Computed values

Q: What does r2SCAN give for NiTaSb (P6$_3$/mmc, no. 194)?
A: The unit cell volume is 96.95 Å³, the number of formula units Z is 2 and the volume per atom is 16.16 Å³.

Task: estimate the r2SCAN result for Na$_2$K$_4$Rb$_6$Cs$_2$Si$_4$Te$_3$F$_{24}$ (R$\bar{3}$m, no. 166).
Answer: cell volume (hexagonal axes, Z = 3) 2982 Å³

Task: estimate the LDA result for TlPd$_7$ (Fm$\bar{3}$m, no. 225).
Answer: unit cell volume (Z = 4) 477.8 Å³

Task: estimate the PBE+U result for GdNi9Sn2 (P4/mbm).
Answer: volume of the unit cell 328.6 Å³ and number of atoms in the cell 24